Calculated properties

La₇RhTi₇NbSb₈O₄₈ [P3, trigonal]; r²SCAN (remark: the magnetic order is undecided); total spin moment: 3.00 μB per formula unit
HfTiFe [Imma, orthorhombic]; r²SCAN; total spin moment: 0.23 μB per formula unit